P63/mmc MgMoN2(10-10) on I-42d CuGaSe2(103), fit 2 by r2SCAN+rVV10 => W$_{sep}$ 1.48 J/m2, d$_{min}$ (film–substrate) 2.08 Å, interface dipole potential step ΔV -1.34 eV
I4/mmm In(101) on Pm-3m FeCo(110) by r2SCAN+rVV10 => W$_{sep}$ 2.49 J/m2, d$_{min}$ (film–substrate) 2.55 Å, work function of In minus that of FeCo -0.986 eV
MoB(001) on a NdTe(100) substrate by r2SCAN+rVV10 => W$_{sep}$ 1.97 J/m2, d$_{min}$ (film–substrate) 2.79 Å, work function of MoB minus that of NdTe 1.57 eV
P63/mmc Mg(0001) on Pm-3n Mo3Si(100) by r2SCAN+rVV10 => W$_{sep}$ 2.33 J/m2, d$_{min}$ (film–substrate) 2.64 Å, work function of Mg minus that of Mo$_{3}$Si -0.256 eV
LaTe(100) on a Pb$_{2}$OClF(010) substrate by r2SCAN+rVV10 (remark: this method failed a lab check: work of separation) => W$_{sep}$ 0.504 J/m2
P63/mmc Cr2AlC(10-10) on Imma Zn2SnO4(100) [spinel (110)] by r2SCAN+rVV10 (remark: this method failed a lab check: work of separation) => W$_{sep}$ 1.75 J/m2
TiW(111) [bcc (111)] on an Ag(111) substrate by r2SCAN+rVV10 => W$_{sep}$ 2.71 J/m2, d$_{min}$ (film–substrate) 2.68 Å, work function of TiW minus that of Ag -1.23 eV
P21/m HfSe3(001) on Cmce LaOS(201) by r2SCAN+rVV10 => W$_{sep}$ 0.27 J/m2, d$_{min}$ (film–substrate) 3.12 Å, interface dipole potential step ΔV 0.36 eV
R-3m Bi2Se3(0001) on P63/mmc K3P(0001) by r2SCAN+rVV10 => W$_{sep}$ 0.649 J/m2, d$_{min}$ (film–substrate) 3.22 Å
HfRu(110) on a PbSe(100) substrate by r2SCAN+rVV10 (remark: this method failed a lab check: work of separation) => W$_{sep}$ 2.26 J/m2
Zr$_{5}$Te$_{4}$(100) on a Ni$_{3}$B(011) substrate by r2SCAN+rVV10 => W$_{sep}$ 2.61 J/m2, d$_{min}$ (film–substrate) 2.39 Å, work function of Zr$_{5}$Te$_{4}$ minus that of Ni$_{3}$B -1.37 eV
δ-NbN(100) on a Pt$_{2}$Si(100) substrate by r2SCAN+rVV10 => W$_{sep}$ 2.11 J/m2, d$_{min}$ (film–substrate) 2.55 Å, work function of NbN minus that of Pt$_{2}$Si -2.22 eV
Ru(10-11) on a ScPO$_{4}$(110) substrate by r2SCAN+rVV10 (remark: this method failed a lab check: work of separation) => W$_{sep}$ 1.09 J/m2
Au(111) on a RbLaO$_{2}$(10-14) substrate, lattice match 2 by r2SCAN+rVV10 (remark: this method failed a lab check: work of separation) => W$_{sep}$ 0.779 J/m2
A-type sesquioxide-type La$_{2}$O$_{3}$(0001)–In(101) interface by r2SCAN+rVV10 (remark: this method failed a lab check: a work of adhesion's change between two substrates) => W$_{sep}$ 0.59 J/m2, metal–substrate work of adhesion W$_{a}$ (not exceeding 2σ_metal) 0.59 J/m2, contact angle (CA) 82 degrees
TiS$_{2}$(0001) on a HfSiO$_{4}$(100) substrate by r2SCAN+rVV10 => W$_{sep}$ 0.396 J/m2, d$_{min}$ (film–substrate) 2.89 Å, interface dipole potential step ΔV -0.212 eV
Fm-3m AcH2(110) on P-3m1 Mg3Sb2(10-11) by r2SCAN+rVV10 (remark: this method failed a lab check: work of separation) => W$_{sep}$ 1.11 J/m2
NiSi(111) on a TaS$_{2}$(0001) substrate by r2SCAN+rVV10 => W$_{sep}$ 1.72 J/m2, d$_{min}$ (film–substrate) 2.09 Å, work function of NiSi minus that of TaS$_{2}$ -1.58 eV
rutile-type MgF$_{2}$(100)–Pb(001) interface by r2SCAN+rVV10 (remark: this method failed a lab check: a work of adhesion's change between two substrates) => W$_{sep}$ 0.220 J/m2, metal–substrate work of adhesion W$_{a}$ (not exceeding 2σ_metal) 0.224 J/m2, contact angle (CA) 121 degrees
monoclinic ZrO$_{2}$(11-1) on a BiO$_{2}$(11-1) substrate by r2SCAN+rVV10 => W$_{sep}$ 0.903 J/m2, d$_{min}$ (film–substrate) 2.11 Å, interface dipole potential step ΔV 0.570 eV
P63/mmc CaIn2P2(10-10) on P42/ncm AuBr(001) by r2SCAN+rVV10 => W$_{sep}$ 0.21 J/m2, d$_{min}$ (film–substrate) 2.89 Å, interface dipole potential step ΔV -0.42 eV
rhombohedral LaAlO$_{3}$(10-14) on a SiGe(110) substrate by r2SCAN+rVV10 => W$_{sep}$ 2.06 J/m2, d$_{min}$ (film–substrate) 1.74 Å, interface dipole potential step ΔV -2.60 eV
TiN(100) on a Tb$_{2}$O$_{2}$Te(101) substrate, lattice match 2 by r2SCAN+rVV10 (remark: this method failed a lab check: work of separation) => W$_{sep}$ 0.853 J/m2
YZn(111) on a fcc Co(111) substrate by r2SCAN+rVV10 => W$_{sep}$ 3.34 J/m2, d$_{min}$ (film–substrate) 2.46 Å, work function of YZn minus that of Co -1.31 eV